* InGaO3 in R-3, conduction electrons: r²SCAN + SOC maximum PF/τ at 300 K 1.9 ×10¹⁰ W/(m K² s), maximum PF/τ at 600 K 5.3 ×10¹⁰ W/(m K² s), maximum PF/τ at 900 K 9.5 ×10¹⁰ W/(m K² s)
* Zr2V4Si3C3 in C2/c: r2SCAN meta-GGA avg. Bader vol. (Zr) 13.1 Å³, avg. Bader vol. (V) 9.0 Å³, avg. Bader vol. (Si) 17.6 Å³, avg. Bader vol. (C) 11.1 Å³